Compound	Symmetry	Theory	Result
cubic BiPdF$_{6}$	Fm$\bar{3}$m	r2SCAN	mean Bader charge (Bi) 2.40 e; mean Bader charge (Pd) 1.63 e; mean Bader charge (F) -0.67 e
orthorhombic LaZn$_{5}$Al$_{7}$	Imm2	r2SCAN	mean Bader charge (La) 1.27 e; mean Bader charge (Zn) -0.62 e; mean Bader charge (Al) 0.26 e
triclinic C$_{11}$H$_{17}$ClO$_{3}$Pd	P$\bar{1}$	r2SCAN+rVV10	mean Bader charge (Pd) 0.54 e; mean Bader charge (H) 0.04 e; mean Bader charge (C) 0.25 e; mean Bader charge (O) -1.19 e; mean Bader charge (Cl) -0.51 e
orthorhombic Mg$_{6}$Rh$_{5}$Bi	Immm	r2SCAN	mean Bader charge (Mg) 1.58 e; mean Bader charge (Rh) -1.74 e; mean Bader charge (Bi) -0.79 e
La2Pt5Zn5	Pmmm	r2SCAN	mean Bader charge (La) 1.61 e; mean Bader charge (Pt) -0.92 e; mean Bader charge (Zn) 0.28 e
Ca5Rh2	C2/c	r2SCAN	mean Bader charge (Ca) 1.17 e; mean Bader charge (Rh) -2.92 e
fcc thulium	-	r2SCAN	mean Bader charge (Tm) 0.05 e
tetragonal Y$_{4}$Pt$_{3}$Ga$_{16}$	P4/mmm	r2SCAN	mean Bader charge (Y) 1.57 e; mean Bader charge (Pt) -1.38 e; mean Bader charge (Ga) -0.13 e
monoclinic RbRe$_{2}$O$_{2}$F$_{9}$	P2/c	r2SCAN+rVV10	mean Bader charge (Rb) 0.94 e; mean Bader charge (Re) 3.07 e; mean Bader charge (O) -0.68 e; mean Bader charge (F) -0.64 e
monoclinic Co(NO$_{3}$)$_{2}$·2H$_{2}$O	P2$_{1}$/c	r2SCAN+U+rVV10	mean Bader charge (Co) 1.49 e; mean Bader charge (N) 0.91 e; mean Bader charge (H) 0.64 e; mean Bader charge (O) -0.73 e
tetragonal SrIrZnGa$_{2}$	P4/mmm	r2SCAN	mean Bader charge (Sr) 1.33 e; mean Bader charge (Ir) -1.51 e; mean Bader charge (Zn) 0.07 e; mean Bader charge (Ga) 0.06 e
tetragonal YSc$_{3}$Ir$_{4}$	P4/mmm	r2SCAN	mean Bader charge (Y) 1.66 e; mean Bader charge (Sc) 1.64 e; mean Bader charge (Ir) -1.64 e
monoclinic LaPdGe$_{3}$	P2/m	r2SCAN	mean Bader charge (La) 1.54 e; mean Bader charge (Pd) -0.79 e; mean Bader charge (Ge) -0.25 e
tetragonal Na$_{2}$BaCeF$_{8}$	I$\bar{4}$m2	r2SCAN	mean Bader charge (Na) 0.92 e; mean Bader charge (Ba) 1.71 e; mean Bader charge (Ce) 2.65 e; mean Bader charge (F) -0.78 e
monoclinic Y$_{4}$GeAsTe$_{2}$	P2/m	r2SCAN+rVV10	mean Bader charge (Y) 1.74 e; mean Bader charge (Ge) -2.15 e; mean Bader charge (As) -1.95 e; mean Bader charge (Te) -1.43 e
orthorhombic Y$_{3}$SnS$_{2}$	Immm	r2SCAN	mean Bader charge (Y) 1.74 e; mean Bader charge (Sn) -1.98 e; mean Bader charge (S) -1.62 e
tetragonal LaNiZn$_{2}$Ga	P4/mmm	r2SCAN	mean Bader charge (La) 1.31 e; mean Bader charge (Ni) -0.65 e; mean Bader charge (Zn) -0.19 e; mean Bader charge (Ga) -0.29 e
CaRhAu	Imma	r2SCAN	mean Bader charge (Ca) 1.38 e; mean Bader charge (Rh) -0.61 e; mean Bader charge (Au) -0.77 e
tetragonal YNi$_{4}$Zn$_{8}$	I4/mmm	r2SCAN	mean Bader charge (Y) 1.70 e; mean Bader charge (Ni) -0.44 e; mean Bader charge (Zn) 0.01 e
triclinic Ba$_{3}$Ge$_{2}$B$_{6}$O$_{16}$	P$\bar{1}$	r2SCAN	mean Bader charge (Ba) 1.68 e; mean Bader charge (Ge) 2.49 e; mean Bader charge (B) 2.43 e; mean Bader charge (O) -1.54 e
tetragonal Ti$_{2}$Mo$_{2}$Ni	I4/mmm	r2SCAN	mean Bader charge (Ti) 1.24 e; mean Bader charge (Mo) -0.56 e; mean Bader charge (Ni) -1.36 e
trigonal BaCePt$_{2}$As$_{2}$	P$\bar{3}$m1	r2SCAN	mean Bader charge (Ba) 1.34 e; mean Bader charge (Ce) 1.72 e; mean Bader charge (Pt) -0.94 e; mean Bader charge (As) -0.59 e
tetragonal CaPd$_{12}$Bi$_{3}$	P4/mmm	r2SCAN	mean Bader charge (Ca) 1.33 e; mean Bader charge (Pd) -0.28 e; mean Bader charge (Bi) 0.70 e
monoclinic Cs$_{6}$Au$_{2}$IBr$_{3}$	C2/m	r2SCAN+rVV10	mean Bader charge (Cs) 0.81 e; mean Bader charge (Au) -0.79 e; mean Bader charge (I) -0.80 e; mean Bader charge (Br) -0.83 e